Formula  Symmetry  Functional  Remark  Result
InAuMg2Ba  I4mm  r2SCAN  elastically unstable  elastic constant (C11) 42.3 GPa; elastic constant (C12) 44.1 GPa; elastic constant (C13) 40.1 GPa; elastic constant (C33) 50.2 GPa; elastic constant (C44) 23.0 GPa; elastic constant (C66) 16.3 GPa
Y2Ni2Al3  C2/m  r2SCAN  -  shear modulus 53.7 GPa; Young's modulus 136 GPa; Poisson ratio 0.27; density 4.97 g/cm³; hydrostatic bulk modulus 96.8 GPa; universal anisotropy index 0.73
Ga3B2As5  R3m  r2SCAN  without LO-TO splitting  top optical phonon 659 cm-1
Th2H2SeS2  R-3m  r2SCAN+rVV10  -  mean electron mass 0.90 m_e